Simulation summary

trigonal AgPuF₆ (space group No. 163) | HSE06 | calculated band gap: 1.7 eV